[r²SCAN + SOC] SrB2C2 in I4/mcm (remark: The undoped crystal's own electrons and holes change the coefficient by 10 μV/K or more up to 10¹⁸ per cm³ at 600 K and up to 10¹⁹ at 900 K, and the second set's often at heavier doping and lower temperature too. Those values hang on the gap, and on giving electrons and holes the same relaxation time. r2SCAN usually makes a gap too narrow. HSE06 gives these bands a gap of 0.85 eV): intrinsic Seebeck coefficient at room temperature = 240 μV K⁻¹, intrinsic Seebeck coefficient at 600 K = 105 μV K⁻¹, intrinsic Seebeck coefficient at 900 K = 47 μV K⁻¹
[hybrid DFT (HSE06)] PtSbP in P213: computed E_g^dir = 1.16 eV, computed band gap including spin-orbit coupling = 0.70 eV, computed minimum direct band gap with spin-orbit coupling = 1.17 eV
[r²SCAN+rVV10] Sc2Te3 in P-31c: valence-band separation E_v1 − E_v2 = 0.00 eV
[DFT (r2SCAN)] Pd5PtAl6 in Immm: N(E_F) = 0.30 per eV per atom
[DFT (r2SCAN)] Cu5V2O10 in P21/c: net magnetization = 0.06 μ_B/atom
[OFR2] NbRh(001) surface in P2/m, 11.3 Å film: computed bandgap energy = 0.00 eV; vs experimental value: bulk NbRh (phase not stated): band gap = 0 eV (a metal, no gap)
[DFT (r2SCAN)] ScGaO3 in C2/c: B/G ratio = 2.39, longitudinal sound velocity = 7.53 km s⁻¹, transverse sound velocity = 3.90 km s⁻¹, v_m = 4.36 km s⁻¹, θ_D = 572 K, minimum lattice thermal conductivity κ_min = 1.6 W/mK
[DFT (r2SCAN)] Ti5Ta5Mo2 in C2/m: Bader volume averaged over Ti sites = 11.8 Å3, Bader volume averaged over Ta sites = 20.1 Å3, Bader volume averaged over Mo sites = 23.2 Å3